Task: estimate the r²SCAN with HSE06 band edges result for an Al dopant on a Zn site in stannite Cu2ZnGeS4 (in the growth that favours it most).
Answer: energy of formation for net charge +1 with the electron chemical potential at the VBM -0.17 eV

Q: What does r²SCAN+rVV10 shifted to the HSE06 gap give for C13H18N4O2 (P-1)?
A: The absorption threshold for vertical transitions at α = 1 μm⁻¹ is 4.85 eV, the theoretical absorption onset energy minus bandgap is 0.01 eV, the absorption threshold for vertical transitions at α = 10 μm⁻¹ is 4.87 eV, the α_dir(589 nm) is 0.00 per μm and the limiting efficiency of a 0.5-micrometre-thick solar cell based on the direct absorption spectrum is 0.0 %.

Q: What does r²SCAN+U+rVV10 give for Rb2VBr4Cl2 (I4/mmm)?
A: The splitting between the top valence band and the next same-spin band is 0.17 eV.

Q: What does HISS give for GeO2 (C2/m)?
A: The theoretical band-gap energy is 5.52 eV.
Experimentally, GeO2 (rutile, P42/mnm) has a band gap of 4.68 eV.

Task: estimate the r²SCAN+rVV10 result for SrHgSiS4 (Ama2, #40).
Answer: Vzz(Sr) -3.45 ×10²¹ V/m², ηQ(Sr) 0.70, size of the Sr NMR quadrupolar coupling CQ 25.4 MHz, highest-frequency Sr NQR line 4.06 MHz, Vzz(Si) -1.18 ×10²¹ V/m² and ηQ(Si) 0.91

Task: estimate the r²SCAN with the gap of HSE06, with independent particles result for SnGe2O6 (C2/c).
Answer: largest principal refractive index in the long-wavelength limit 1.77 and effective single-oscillator energy 10.3 eV

Q: What does HSE06 give for YAgGe (P63mc)?
A: The electronic density of states near the Fermi level (within about 0.2 eV) is 0.092 states/eV per atom.

Task: estimate the r²SCAN result for MgCu2 (P63/mmc, #194).
Answer: density of states at the Fermi energy 0.34 per eV per atom

Q: What does PBEsol give for Pb5Se2S2Te (Immm, #71)?
A: The ΔEf is -0.48 eV atom⁻¹.

Task: estimate the r²SCAN result for Zr3NiRu2Ga3 (P-62m).
Answer: L* (CIELAB colour) 77, CIE a* 0.00, CIELAB b* -2 and CIELAB chroma 2

Task: estimate the r²SCAN+rVV10 result for TaOBr2 (C2/m, #12).
Answer: κ_lat along the highest-conductivity axis (T = 300 K, r2SCAN+rVV10) 15.5 W/mK

Task: estimate the r²SCAN result for Li2YbGeO2S2 (C2, #5).
Answer: ΔEf -1.85 eV atom⁻¹